Calculated properties

- magnetite (Fe3O4) (space group Fd-3m): BLYP (remark: without LO-TO splitting) highest-frequency Γ mode without LO–TO splitting 577 1/cm; vs experiment: highest zone-centre phonon 664.9 cm⁻¹ (inverse spinel, A1g Raman mode, Raman spectroscopy)
- cubic MnFeAl2 (space group Fm-3m), spin-unpolarized: r2SCAN meta-GGA formation energy 0.07 eV atom⁻¹
- triclinic C15H9NO2 (space group P-1): r²SCAN+rVV10 electron effective mass along the a axis 2.5 mₑ, effective electron mass along a direction 6° from [010] 32 mₑ
- monoclinic SrCaGeS4 (space group P2_1/m): HSE06 hybrid DFT theoretical smallest direct band-gap energy Eg,dir 3.60 eV, theoretical band gap with SOC 3.39 eV
- cubic MgGeF6 (space group Fm-3m): r2SCAN meta-GGA formation energy -3.13 eV atom⁻¹
- ilmenite-type LiNbO3 (space group R-3), Nb vacancy: r²SCAN with HSE06 band edges number of unpaired electrons in the +3 charge state 2, number of unpaired electrons in the +2 charge state 1, number of unpaired electrons in the +1 charge state 0.00, number of unpaired electrons in the 0 charge state 1, number of unpaired electrons in the -2 charge state 1
- monoclinic Sc4C7 (space group P2_1/c): r2SCAN meta-GGA avg. Bader charge (Sc) 1.82 e, avg. Bader charge (C) -1.04 e
- tetragonal Ba2CuFeO3S (space group P4/nmm), -3.6% biaxial strain parallel to (100), zero out-of-plane strain: r2SCAN meta-GGA magnetic moment 0.61 Bohr magnetons per atom
- R-MnO2: r²SCAN+U maximum altermagnetic spin splitting 0.24 eV, avg. altermagnetic splitting ΔE_avg 0.028 eV, stabilization energy of the best altermagnetic state over the best non-altermagnetic state 7.1 meV per magnetic atom
- Sc2Ru5B2Sb (space group P4/mbm): r2SCAN meta-GGA ε2 at 0.5 eV excluding the intraband (Drude) term 86, ε2 at 0.75 eV excluding the intraband (Drude) term 33, ε2 at 1 eV excluding the intraband (Drude) term 22, ε2 at 1.25 eV excluding the intraband (Drude) term 17, ε2 at 1.5 eV excluding the intraband (Drude) term 14, ε2 at 2 eV excluding the intraband (Drude) term 13
- monoclinic Rb4AmF10 (space group C2/m): r2SCAN meta-GGA average volume per atom 19.7 Å3/atom
- triclinic C15H13NO3 (space group P-1): r²SCAN+rVV10 energy above the convex hull 189 meV/atom, cohesion energy 5.18 eV atom⁻¹, calculated density 1.47 g/cm^3
- CrP2O6 (space group C2/c): r²SCAN+U per-atom electron population of the occupied Cr(3d) states 4.3, occupied Cr 3d band center relative to the valence band maximum -0.80 eV, per-atom electron population of the occupied P(3p) states 1.0, occupied P 3p band center relative to the valence band maximum -7.10 eV, per-atom electron population of the occupied O(2p) states 4.9, occupied O 2p band center relative to the valence band maximum -4.73 eV
- tetragonal HfCoSi (space group P4/nmm): r2SCAN meta-GGA unsigned quadrupole coupling constant (QCC) of Co 25.8 MHz, highest ν_NQR(Co) 5.53 MHz, Vzz(Si) 0.01 ×10²¹ V/m²
- tetragonal InSi5 (space group P4/mmm): LAK density of states within about 0.2 eV of the Fermi energy 0.380 states/eV per atom
- tetragonal Cd3BeTe4 (space group I-42m), Te-on-Cd antisite, Wyckoff site 2a, (x, y, z) = (0, 0, 0), atomic chemical potentials minimizing the defect formation energy: r²SCAN+rVV10 with HSE06 band edges defect formation energy ΔHD,q (q = +2, EF = EV) 0.81 eV, defect formation energy ΔHD,q (q = +1, EF = EV) 0.82 eV, defect formation energy ΔHD,q (q = 0, EF = EV) 1.24 eV, defect formation energy ΔHD,q (q = -1, EF = EV) 2.59 eV, defect formation energy ΔHD,q (q = -2, EF = EV) 3.97 eV
- HfNb2Mo (space group Immm), (114) surface: r2SCAN meta-GGA work function Φ 3.88 eV
- tetragonal Ag2HgGeTe4 (space group I-4): DFT (PBEsol) min. optical phonon freq. at Γ (imag. as negative) 23.26 1/cm
- tetragonal Y2Cu4AlSi3 (space group P-4m2): r2SCAN meta-GGA Vzz(Y) 4.25 ×10²¹ V/m², η of the EFG at Y 0.62, Vzz(Al) -2.46 ×10²¹ V/m², η of the EFG at Al 0.00, unsigned quadrupole coupling constant (QCC) of Al 8.72 MHz, highest ν_NQR(Al) 2.61 MHz
- orthorhombic ZrO2 (space group Pca2_1): r2SCAN meta-GGA average Bader volume per Zr atom 9.9 Å^3, average Bader volume per O atom 12.1 Å^3
- L12 FePt3, under uniaxial strain of +1.6% in the [111] direction, other dimensions fixed: r2SCAN meta-GGA (remark: not the ground state) mean nearest-neighbor separation 2.751 angstrom, shortest Pt–X distance (X in the first shell) 2.751 angstrom, longest center-to-vertex distance in the Pt coordination polyhedron 2.780 angstrom
- SrMn2F6 (space group C2/m): HSE06 hybrid DFT maximum magnitude of the atomic-sphere moment μ(Mn) 4.20 Bohr magnetons
- tetragonal ScRuCu2 (space group P4/mmm): r2SCAN meta-GGA d ln M/d ln V 4.16, bulk modulus under hydrostatic loading 149 GPa
- ZnIn2TeSe3 (space group P1), Te vacancy, in the growth that favours it most: r²SCAN+rVV10 with HSE06 band edges defect formation energy ΔHD,q (q = +2, EF = EV) 1.10 eV, defect formation energy ΔHD,q (q = +1, EF = EV) 1.68 eV, defect formation energy ΔHD,q (q = 0, EF = EV) 1.55 eV, defect formation energy ΔHD,q (q = -1, EF = EV) 3.28 eV, defect formation energy ΔHD,q (q = -2, EF = EV) 4.94 eV, defect formation energy ΔHD,q (q = -3, EF = EV) 7.48 eV